Computed values

CaFeIn3O4 in R-3m by r2SCAN => net moment 3.00 μB per formula unit